Al4Ag4Mg5 (I4/m) was studied in r2SCAN meta-GGA, where its formation energy relative to the convex hull equals 76 meV atom⁻¹, its E_coh per atom equals 2.72 eV atom⁻¹, its density of states at the Fermi energy equals 0.32 per eV per atom, its bare electronic specific heat coefficient γ equals 9.8 mJ/(mol K²) and its volumetric mass density equals 4.49 g/cm³.
La8As4PSe3 (R-3m) was studied in r2SCAN+rVV10, where its formation energy relative to the convex hull equals 6 meV atom⁻¹, its E_coh per atom equals 5.66 eV atom⁻¹, its density of states at the Fermi energy equals 0.35 per eV per atom, its bare electronic specific heat coefficient γ equals 13.1 mJ/(mol K²) and its volumetric mass density equals 6.08 g/cm³.
Within r2SCAN meta-GGA, InRuSc3 (Fmmm) is found to have a formation energy relative to the convex hull of 88 meV atom⁻¹, an E_coh per atom of 4.62 eV atom⁻¹, a density of states at the Fermi energy of 0.56 per eV per atom, a bare electronic specific heat coefficient γ of 6.60 mJ/(mol K²) and a volumetric mass density of 5.47 g/cm³.
Within r2SCAN meta-GGA, Ti5Ru4Ir (P4/mmm) is found to have a formation energy relative to the convex hull of 15 meV atom⁻¹, an E_coh per atom of 6.43 eV atom⁻¹, a density of states at the Fermi energy of 0.35 per eV per atom, a bare electronic specific heat coefficient γ of 8.3 mJ/(mol K²), a volumetric mass density of 9.58 g/cm³ and a formation energy with SOC of -0.852 eV atom⁻¹.
Within r2SCAN meta-GGA, Zr2BN (Cmcm) is found to have a formation energy relative to the convex hull of 45 meV atom⁻¹, an E_coh per atom of 6.96 eV atom⁻¹, a density of states at the Fermi energy of 0.30 per eV per atom, a bare electronic specific heat coefficient γ of 2.88 mJ/(mol K²) and a volumetric mass density of 6.68 g/cm³.
Ta2NbMo (P4/mmm) was studied in r2SCAN meta-GGA, where its formation energy relative to the convex hull equals 25 meV atom⁻¹, its E_coh per atom equals 7.09 eV atom⁻¹, its density of states at the Fermi energy equals 1.09 per eV per atom, its bare electronic specific heat coefficient γ equals 10.32 mJ/(mol K²), its volumetric mass density equals 13.2 g/cm³ and its formation energy with SOC equals -0.098 eV atom⁻¹.
Bi3Pd12Fe (P4/mmm) was studied in r2SCAN meta-GGA, where its formation energy relative to the convex hull equals 16 meV atom⁻¹, its E_coh per atom equals 4.00 eV atom⁻¹, its density of states at the Fermi energy equals 0.45 per eV per atom, its bare electronic specific heat coefficient γ equals 17.0 mJ/(mol K²), its volumetric mass density equals 12.31 g/cm³ and its formation energy with SOC equals -0.163 eV atom⁻¹.
Within r2SCAN meta-GGA, Pt3Sc2Sr (P4/mmm) is found to have a formation energy relative to the convex hull of 26 meV atom⁻¹, an E_coh per atom of 5.64 eV atom⁻¹, a density of states at the Fermi energy of 0.53 per eV per atom, a bare electronic specific heat coefficient γ of 7.56 mJ/(mol K²), a volumetric mass density of 10.65 g/cm³ and a formation energy with SOC of -1.114 eV atom⁻¹.